First-principles data

AuBiOTe in No. 129 by r2SCAN meta-GGA => electron density of states mass 0.33 m_e, effective density of conduction states at 300 K 4.7e+18 per cm³, distance to the next conduction band 0.13 eV, hole mass 0.41 m_e, hole density of states mass 1.8 m_e, effective density of valence states at 300 K 6.2e+19 per cm³
RbNbV2O8 (rubidium niobium vanadium oxide) in No. 62 by r2SCAN meta-GGA => electron density of states mass 6.9 m_e, effective density of conduction states at 300 K 4.5e+20 per cm³, distance to the next conduction band 0.00 eV, hole mass 11 m_e, hole density of states mass 16 m_e, effective density of valence states at 300 K 1.6e+21 per cm³